Simulation summary

| formula | space group | case | method | remark | result |
|---|---|---|---|---|---|
| Sr4CuAuAs2 | P4/mmm, #123 | P4/mmm-type order, 33% pairs of dissimilar atoms | r2SCAN | - | lattice constant a 5.384 Å; lattice constant c 7.607 Å; density 5.729 g/cm³; mean distance to the nearest neighbour 3.265 Å |
| Mg2ZnCdSSe3 | Cm, #8 | superlattice, 1/1 stacking | PET-OMAD-S (machine-learned potential) | - | volume 24.7 Å³ per atom |
| NiCuSn | P42/mmc, #131 | - | r2SCAN | - | states at Fermi level with spin-orbit coupling 0.40 per eV per atom |
| Ba3TeO6 | R-3, #148 | - | r2SCAN | - | mean phonon frequency (Ba) 106 cm-1; mean phonon frequency (Te) 246 cm-1; mean phonon frequency (O) 380 cm-1 |
| PNi2GaO6 | R3 | - | PBEsol | - | hole mass (harmonic mean over directions) 3.029 m_e; shear modulus (Hill average) 80.11 GPa; Young's modulus (Hill average) 213.0 GPa; elastic constant C11 366.0 GPa; elastic constant C12 172.7 GPa |
| Mn3Co | I4/mmm, #139 | - | r2SCAN | - | states at the Fermi level per eV per atom of its element (Mn 3d) 0.35; states at the Fermi level per eV per atom of its element (Co 3d) 0.19 |
| BaAl2Si2 | I4/mmm, #139 | - | r2SCAN | - | field gradient Vzz (Ba) -0.96 ×10²¹ V/m²; field gradient's asymmetry (Ba) 0.00; quadrupole coupling size (Ba) 5.51 MHz; highest NQR line (Ba) 2.75 MHz; field gradient Vzz (Al) 0.03 ×10²¹ V/m²; field gradient Vzz (Si) 0.20 ×10²¹ V/m² |
| Hf2Ni2Sn | Cmmm, #65 | - | r2SCAN | - | resistivity times mean free path along worst axis 33.2 ×10⁻¹⁶ Ω m² |
| (11-20)-oriented TiMo2 surface | P-3m1, #164 | film 8.8 angstroms in thickness | LDA | doubtful: it includes the strain energy of another functional's geometry | surface energy 2.90 J/m² |
| bilayer Al2Si4O11 | - | - | r²SCAN+rVV10 | this method failed a lab check: normal stiffness | normal stiffness 72.1 GPa/nm |
| Ni2In-type Co2Ge | - | - | r2SCAN | - | largest atomic moment 1.57 μB; magnetisation 0.00 T; size of the spin polarisation at Fermi level 0.00 %; lead of parallel spins over the best other order -39.6 meV per magnetic atom |
| RaMnH9 | P63/mmc | - | HSE06 | - | computed band gap 4.48 eV |
| NiCu3Al6 | P3m1 | - | r2SCAN | - | resistivity times mean free path along worst axis 18.5 ×10⁻¹⁶ Ω m² |
| Al4P3Sb | R3m, #160 | - | SOGGA | - | volume 22.2 Å³ per atom |
| C18H26CuN4O4S2 | P-1 | - | r²SCAN+rVV10 | - | electrons per atom (filled shells, N 2p) 4.0; band centre from the valence band top (filled shells, N 2p) -5.02 eV; electrons per atom (filled shells, H 1s) 0.7; band centre from the valence band top (filled shells, H 1s) -6.42 eV; electrons per atom (filled shells, Cu 3d) 9.3; band centre from the valence band top (filled shells, Cu 3d) -2.08 eV |
| SrIrZn2 | R3m, #160 | - | r2SCAN | - | nearest neighbours (Ir–Zn) 2.51 Å; nearest neighbours (Zn–Zn) 2.60 Å; nearest neighbours (Sr–Zn) 3.02 Å |
| ZrTaAs | I4/mmm, #139 | - | r2SCAN | - | electrons per atom (filled shells, Zr 4d) 3.2; band centre from the Fermi level (filled shells, Zr 4d) -2.64 eV; electrons per atom (filled shells, Ta 5d) 4.1; band centre from the Fermi level (filled shells, Ta 5d) -2.75 eV; electrons per atom (filled shells, As 4s) 1.5; band centre from the Fermi level (filled shells, As 4s) -12.60 eV |
| Li2BaSiO4 | I-42m, #121 | under biaxial strain of -2% in the (100) plane | r²SCAN+rVV10 | - | computed band gap 5.38 eV |
| Ti4CrC5 | R-3m, #166 | - | r2SCAN | - | energy of formation -0.76 eV per atom |
| In2O3 | Pnma, #62 | conduction-band electrons | HSE06 + SOC | - | highest power factor over relaxation time (300 K) 1.7 ×10¹⁰ W/(m K² s); highest power factor over relaxation time (600 K) 4.6 ×10¹⁰ W/(m K² s); highest power factor over relaxation time (900 K) 8.5 ×10¹⁰ W/(m K² s) |
| arsenic telluride (001)/La2GeI2(0001) stack | - | - | r²SCAN+rVV10 | - | work of separation 0.22 J/m²; shortest distance across 3.64 Å; interface dipole -0.01 eV |
| CrPSiO | Pmc21, #26 | - | vdW-DF2 | not the ground state | computed band gap 0.00 eV |
| Ta14WRu | Cmmm, #65 | - | r2SCAN | - | states at Fermi level with spin-orbit coupling 0.96 per eV per atom; cohesive energy with spin-orbit coupling 7.52 eV/atom |
| PtGe on Si(110) | - | - | r2SCAN | - | interface energy 0.14 J/m² |